Computed values

HSE06 + spin-orbit coupling run on InxAl1−xN (x = 0.3125)–InxGa1−xN (x = 0.375) heterointerface, coherently strained to (0001)-oriented In0.1875Ga0.8125N finished: conduction band offset of the second layer with respect to the first layer = -0.759 eV, computed E_g(first layer) = 2.959 eV, computed E_g(second layer) = 1.885 eV
HSE06 + spin-orbit coupling run on In0.375Ga0.625As0.3125P0.6875–GaAs heterointerface, coherently strained to (110)-oriented GaAs finished: conduction band offset of the second layer with respect to the first layer = -0.079 eV, valence band offset of the first layer with respect to the second layer = -0.246 eV, computed E_g(first layer) = 1.629 eV, computed E_g(second layer) = 1.304 eV